PBEsol gives Al7P4Sb2As (space group No. 1) a Vickers hardness (empirical estimate) of 5.875 GPa, a longitudinal speed of sound in a polycrystal of 6.200 km/s, a transverse speed of sound in a polycrystal of 3.457 km/s and an elastic Debye temperature of 403.0 K.